First-principles data

formula & space group & functional & computed band gap indirectness (E$_{dir}$ − E$_g$) from the optimally tuned hybrid [eV] \\
\hline
InNbO3 & C2/m & an optimally tuned hybrid (PBE-based, with a spin-orbit correction) & 0.09 \\
triclinic Cs$_4$In$_2$S$_5$ & P$\bar{1}$ & an optimally tuned hybrid (PBE-based, with a spin-orbit correction) & 0.00 \\
orthorhombic BaY$_2$S$_4$ & Pnma & an optimally tuned hybrid (PBE-based, with a spin-orbit correction) & 0.00 \\